Calculated properties

We ran CHGNet 0.3.0 (machine-learned potential) on ScGaO3 (space group P63/mmc) and found that its volume of the conventional unit cell is 113.8 Å³, its number of atoms in the cell is 10 and its volume per atom is 11.38 Å³.

We ran PBEsol on WMo4Al (space group P-1) and found that its cell volume V is 91.41 Å³ and its number of atoms in the cell is 6.

We ran HSE12s+SOC on Hg₂Ca₃P₄ (space group C2/m) and found that its unit cell volume is 399.8 Å³ and its number of formula units Z is 2.

When CsRb2At3 (space group P-3m1) is calculated with MS0, the conventional cell volume (6 atoms) is 346.8 Å³.